DFT results

With PET-MAD, harmonic, on a structure that the potential relaxed and DFT didn't, we obtain for MoPdAg2 intermetallic (P4/nmm, #129) a frequency of the softest zone-centre optic mode with a machine-learning interatomic potential (negative when imaginary) of 6 cm-1, a highest zone-centre mode wavenumber from an ML force field neglecting LO/TO splitting of 225 cm-1, a MLIP-predicted frequency of the softest cell-doubling mode (negative for an unstable mode) of -22 cm-1, a MLIP minimum phonon frequency ω_min (negative if imaginary, otherwise 0) of -22 cm-1 and a phonon ω_max (MLIP) of 240 cm-1.

With PET-MAD, harmonic, on a structure that the potential relaxed and DFT didn't, we obtain for the calcium zirconium arsenide Ca3Zr4As3 (Cmcm, #63) a frequency of the softest zone-centre optic mode with a machine-learning interatomic potential (negative when imaginary) of 35 cm-1, a highest zone-centre mode wavenumber from an ML force field neglecting LO/TO splitting of 245 cm-1, a MLIP-predicted frequency of the softest cell-doubling mode (negative for an unstable mode) of 18 cm-1, a MLIP minimum phonon frequency ω_min (negative if imaginary, otherwise 0) of 0 cm-1, a phonon ω_max (MLIP) of 245 cm-1 and an average vibrational frequency calculated with a machine-learned force field of 152 cm-1.